1. triclinic Cs₄LiInSn₃ intermetallic (P-1): r2SCAN meta-GGA net moment 0.00 μB per formula unit